Task: estimate the DFT-r2SCAN result for Cu2HfIn in No. 225.
Answer: net moment 0.00 μB/formula unit

Task: estimate the DFT-r2SCAN result for BeP2 in Pna21.
Answer: total magnetic moment 0.00 μB/formula unit